First-principles data

Formula	Symmetry	Functional	Remark	Average altermagnetic spin splitting (HSE06) [eV]
Cu5FeO8	F-43m	a test of r²SCAN+U's magnetic order (no splitting calculated)	not an altermagnet	0.000
Ni2PtO4	Imma	a test of r²SCAN+U's magnetic order (no splitting calculated)	not an altermagnet	0.000
Ca2FePdO6	P21/c	a test of r²SCAN's magnetic order (no splitting calculated)	not an altermagnet	0.000